Simulation summary

* LaZrSbO6 [P312]: r2SCAN, for one domain at 0 K absolute value of the piezoelectric charge constant d33 along the c axis 0.0 pC/N